Computed values

| compound | symmetry | case | method | remark | result |
|---|---|---|---|---|---|
| IrCo | I4₁/amd | neutral Co monovacancy (V_{Co}), calculated in a cell of 36 atoms | BEEF-vdW | doubtful | net spin moment of the cell 16.38 μB |
| Mg₂SiO₄ | P3̄m1 | In-for-Si substitution (In_{Si}), 12.5% In doping | r²SCAN | - | net spin moment of the cell 1 μB; largest spin moment on one atom 0.277 μB |
| MgZnO₂ | Cmmm | neutral Zn monovacancy (V_{Zn}) (site 2 of 2), calculated in a cell of 24 atoms | GGA-PBEsol | doubtful: the moment doesn't fit the electron count, so bands are partly filled on this k-mesh | net spin moment of the cell 1.193 μB; largest spin moment on one atom 0.170 μB |
| Ag2HgGeS2Se2 | C2 | Ga substituting for Hg, 1 in 4 | HISS | doubtful | net spin moment of the cell 0.500 μB; largest spin moment on one atom 0.062 μB |
| CuTa2O6 | Immm | Sn substituting for Ta, 1 in 8 | r²SCAN | - | net spin moment of the cell 3 μB; largest spin moment on one atom 0.669 μB |
| 4H(b)-TaSe₂ | - | vanadium-for-Ta substitution (site 2 of 2), 6.25% V doping | SCAN+rVV10 | doubtful | net spin moment of the cell 3.412 μB |
| In₃Ga₃Al₂P₈ | Pm | Si-for-Ga substitution (Si_{Ga}) (site 1 of 3), substituted fraction x = 1/6 | DSH | doubtful | net spin moment of the cell 0.000 μB; largest spin moment on one atom 0.000 μB |
| KSb₄F₁₃ | I4̄ | neutral Sb monovacancy (V_{Sb}), calculated in a cell of 36 atoms | GGA-PBEsol | - | net spin moment of the cell 1 μB; largest spin moment on one atom 0.174 μB |
| Ga8TeSe5S2 | P1 | Ge substituting for Ga (site 6 of 8), 1 in 16 | LDA | doubtful: the moment doesn't fit the electron count, so bands are partly filled on this k-mesh | net spin moment of the cell 0.552 μB; largest spin moment on one atom 0.105 μB |